Simulation summary

According to r²SCAN, Ge7Te8 [#225] has a total magnetic moment of 0.00 μB/formula unit. According to WC, MnIr3 [#123] (remark: not the ground state) has a total magnetic moment of 0.00 μB/formula unit. At the r²SCAN level, KYb(NH2)4 [#15] shows a total magnetic moment of 1.00 μB/formula unit. According to r²SCAN, MnFe2IrO8 [#44] (remark: the magnetic order is undecided) has a total magnetic moment of 1.82 μB/formula unit. At the r²SCAN level, LiBaSi2BO7 [#5] shows a total magnetic moment of 0.00 μB/formula unit. At the r²SCAN level, SrHg2 [#74] shows a total magnetic moment of 0.00 μB/formula unit. At the AM05 level, TiSiCSn [#160] shows a total magnetic moment of 0.46 μB/formula unit. At the r²SCAN+rVV10 level, CaLaNi [#71] shows a total magnetic moment of 0.50 μB/formula unit.